DFT results

* ErYO2Br2 (P4mm): HSE06 hybrid DFT (remark: 4f levels left out) calculated minimum vertical gap between the valence and conduction bands 5.58 eV
* Cs2NaScP2 (Ibam): r2SCAN+rVV10 electron effective mass m_n* (density of states) 0.60 m_e, effective conduction band density of states (300 K) 1.2e+19 cm⁻³, ΔE to next CB 0.42 eV, hole effective mass 1.3 m_e, density of states effective mass of holes 2.5 m_e, effective density of states at the valence band edge at 300 K 9.8e+19 cm⁻³
* Tl3CeU2Te6 (C2/m): r2SCAN+rVV10 largest sphere-integrated spin magnetisation 2.75 μ_B
* Mg4Se3S (R3m): AMSET without the carriers' screening of phonons (r2SCAN's bands fitted to HSE06's, with spin-orbit coupling) p-type carrier mobility at 600 K computed with AMSET 3 cm² V⁻¹ s⁻¹, peak thermoelectric power factor (PF) for holes calculated with AMSET at 600 K 4.3 μW/(cm K²), AMSET-predicted Seebeck coefficient α at n_h = 10¹⁹ cm⁻³ and T = 600 K 436 μV/K, figure of merit zT at 600 K and optimal hole doping, using an assumed value of κ_l 0.19, AMSET hole mobility along the second-best axis at 600 K 5 cm² V⁻¹ s⁻¹, Fröhlich scattering rate for holes in the pristine material at 600 K 272.4 per ps
* LiFe(SeO4)Cl (P21/m): r2SCAN+U enthalpy of formation -1.36 eV atom⁻¹
* DyCo(CN)6·4H2O (Cmcm): r2SCAN+rVV10 rms atomic displacement of dysprosium per Cartesian direction at 0 K 0.034 Å, rms atomic displacement of cobalt per Cartesian direction at 0 K 0.039 Å, rms atomic displacement of carbon per Cartesian direction at 0 K 0.064 Å, rms atomic displacement of oxygen per Cartesian direction at 0 K 0.081 Å, rms atomic displacement of nitrogen per Cartesian direction at 0 K 0.076 Å, rms atomic displacement of hydrogen per Cartesian direction at 0 K 0.158 Å
* PdAl2 (Fm-3m): r2SCAN meta-GGA average QTAIM charge of Pd -3.37 e, average QTAIM charge of Al 1.69 e
* BS (P63/mmc): optB86b-vdW interlayer sliding barrier 1.39 meV/Å², interlayer sliding barrier (at the harder gap if there are two) 1.39 meV/Å²